First-principles data

DyMnOs (space group Cmcm) by r2SCAN -> volume of the conventional unit cell 428.2 Å³, number of formula units Z 8, volume per atom 17.84 Å³
CCl₂Zr₂ (space group R3̄m) by r2SCAN+rVV10 -> unit cell volume (hexagonal axes) 274.6 Å³, number of atoms in the cell 15